Computed values

Calculations on BiNi3La3 (Cmcm) with r2SCAN+rVV10 yield a unit-cell volume (Z = 4) of 637.0 Å³. Calculations on Heusler SnCuRh2 (Fm-3m) with vdW-DF2 yield a volume of the conventional unit cell of 262.9 Å³ and a number of formula units Z of 4. With DFT (r2SCAN), we obtain for B2 RhSc a unit cell volume of 33.16 Å³ and a number of atoms in the cell of 2. Calculations on Mn2Ir6B (Fm-3m) with DFT (r2SCAN) yield a conventional cell volume of 490.3 Å³, a number of formula units Z of 4 and a volume per atom of 13.62 Å³. Calculations on Ag5Os4Re5Hf12 (Cmmm) with DFT (r2SCAN) yield a volume of the unit cell of 918.3 Å³ and a number of formula units Z of 2. Calculations on FeAlO3 (Amm2) with hybrid DFT (HSE06) (remark: not the ground state; doubtful) yield a cell volume (Z = 2) of 107.7 Å³. With PET-MAD-S 1.6 (machine-learned potential), we obtain for Hg6SeSTe4 (C2) a conventional cell volume of 752.9 Å³ and a number of formula units Z of 2. Calculations on MnB4 (Pnnm) with DFT (PBEsol) yield a cell volume V of 71.06 Å³ and a number of formula units Z of 2. With vdW-DF3-opt2, we obtain for trirutile CoSb2O6 a unit-cell volume (18 atoms) of 207.0 Å³. Calculations on L12 Ni3Si with DFT (PBEsol) yield a unit-cell volume (4 atoms) of 41.46 Å³ and a volume per atom of 10.36 Å³. Calculations on MgAgPO4 (I-4) with DFT (r2SCAN) yield a unit-cell volume (Z = 2) of 201.2 Å³ and a volume per atom of 14.37 Å³. Calculations on GaPt (Pnma) with DFT (r2SCAN) yield a cell volume V (8 atoms) of 133.5 Å³. Calculations on MoCrW (P-4m2) with DFT (r2SCAN) yield a unit cell volume of 178.0 Å³ and a number of atoms in the cell of 12. Calculations on Tb6Mg23 (Fm-3m) with BEEF-vdW yield a volume of the unit cell of 2910 Å³ and a number of formula units Z of 4. Calculations on Ti3Co2Cu (P-3m1) with EAM (force field) yield a unit cell volume (Z = 1) of 86.07 Å³. With DFT-LDA, we obtain for Hg2BeSTe2 (P3m1) a conventional cell volume of 159.6 Å³, a number of atoms in the cell of 6 and a volume per atom of 26.59 Å³.